With r2SCAN+U+rVV10, we obtain for HgMnF5 in C2/c a calculated minimum direct band gap of 1.77 eV.

With r²SCAN, we obtain for VIrCuGa in F-43m a calculated minimum vertical band gap in the presence of SOC of 0.70 eV.